First-principles data

InZn2Pt9 (P4/mmm) by DFT (r2SCAN) → interband ε2 (0.5 eV) 38, interband ε2 (0.75 eV) 30, interband ε2 (1 eV) 33, interband ε2 (1.25 eV) 30, interband ε2 (1.5 eV) 29, interband ε2 (2 eV) 37
Ir2Rh3Ca2B4 (Fmmm) by DFT (r2SCAN) → calculated band gap with spin-orbit coupling 0.00 eV
MgRbSbCl6 (P312) by DFT (r2SCAN) → static dielectric constant 9.1
BaCoC2O6 (P-1) by r²SCAN+U → magnetic moment 0.00 μB/atom
CuCo4Ta3 (Pmmm) by MACE-MPA-0 (machine-learned potential) → shear modulus (Hill average) 61.59 GPa, Young's modulus (Hill average) 168.2 GPa, Poisson's ratio (Hill average) 0.366, longitudinal speed of sound in a polycrystal 4.705 km/s, transverse speed of sound in a polycrystal 2.166 km/s, elastic Debye temperature 306.5 K
Cmce Bi2TeO6(110) on Cmcm InI(111) by r²SCAN+rVV10 with HSE06 band edges → valence offset (film less substrate) -2.26 eV, conduction offset (film less substrate) -0.71 eV
ordered FeS0.25Te0.75 (P4mm) by rev-vdW-DF2 → magnetic moment 0.54 μB/atom
HfNi2Sb (P63/mmc), neutral vacant Hf site, Hf-rich by DFT (r2SCAN) → unrelaxed formation energy 3.75 eV, change of net moment 0.0 μB